Computed values

We ran r2SCAN+U on perovskite CaFeO₃ in Pnma and found that its iron 3d occupation number per atom is 5.6, its occupied Fe 3d band center relative to the Fermi level is -6.18 eV, its oxygen 2p occupation number per atom is 5.1 and its occupied O 2p band center relative to the Fermi level is -2.86 eV.
We ran r2SCAN on CaPtBi in P6₃mc and found that its ħω_p (intraband, unscreened) is 4.05 eV, its lowest principal unscreened plasma frequency is 3.75 eV, its lowest volume plasmon energy E_p is 12.10 eV, its percentage of solar radiation absorbed by an opaque slab is 52 %, its VLT (10 nm film) is 39 % and its spectral extent of optical hyperbolicity is 0.10 eV.